PW91 run on Co3Cu3Sn2 (R-3m) finished: volume of the unit cell (hexagonal axes, 24 atoms) = 334.7 Å³, volume per atom = 13.95 Å³
LDA run on wurtzite ZnSe finished: volume of the unit cell (4 atoms) = 89.00 Å³
EAM (force field) run on WPtAu (P4/nmm) (remark: doubtful: it relaxed to a cell whose proportions differ from the given one's by over 8%) finished: cell volume = 98.96 Å³, number of atoms in the cell = 6
GGA-PBE run on Mg4SeTe3 (P3m1) finished: unit cell volume = 259.6 Å³, number of atoms in the cell = 8